tetragonal chromium boride Cr3B2 (space group P4/mbm) was studied in r²SCAN, where its volume of the conventional unit cell equals 88.90 Å³, its number of atoms in the cell equals 10 and its volume per atom equals 8.890 Å³.
tetragonal barium strontium ruthenium oxide BaSrRuO4 (space group I4mm) was studied in PBE, where its volume of the conventional unit cell (14 atoms) equals 209.6 Å³.
Within HISS, GeS2 (space group Ibam) (remark: doubtful: it relaxed to a cell whose proportions differ from the given one's by over 8%) is found to have a volume of the conventional unit cell (Z = 4) of 382.3 Å³ and a volume per atom of 31.86 Å³.
Within LDA, tetragonal Co-Ni-Sn compound CoNi3Sn8 (space group P4/mmm) is found to have a volume of the conventional unit cell (12 atoms) of 228.6 Å³.